Calculations on Al3Au4GeSr2 (P-4m2, no. 115) with r2SCAN meta-GGA yield a volume of the unit cell of 212.7 Å³ and a number of formula units Z of 1.

With r2SCAN+rVV10, we obtain for Nd2RhSi3 (P6/mmm, no. 191) a unit cell volume (Z = 2) of 245.6 Å³.

Calculations on BaSc2Sn3 (P-1, no. 2) with r2SCAN meta-GGA yield a unit cell volume of 2122 Å³, a number of formula units Z of 12 and a volume per atom of 29.47 Å³.

Calculations on FeS2Se2Ti2 (C2/m, no. 12) with PET-OMat-S (machine-learned potential) yield a unit cell volume (Z = 2) of 242.0 Å³ and a volume per atom of 17.28 Å³.

With r2SCAN meta-GGA, we obtain for Cd2MgTe6Zn3 (Pmm2, no. 25) a cell volume of 378.8 Å³ and a number of atoms in the cell of 12.

Calculations on CoNi5 (P4/mmm) with PET-OMat-S (machine-learned potential) yield a cell volume of 64.63 Å³, a number of formula units Z of 1 and a volume per atom of 10.77 Å³.

With MACE-MPA-0 (machine-learned potential), we obtain for In3Na5O4 (Pmm2, no. 25) a volume of the conventional unit cell of 219.3 Å³ and a number of atoms in the cell of 12.

Calculations on Ag2Ni2Cd3Sn3 (Pm) with r2SCAN meta-GGA yield a unit cell volume of 198.0 Å³, a number of atoms in the cell of 10 and a volume per atom of 19.80 Å³.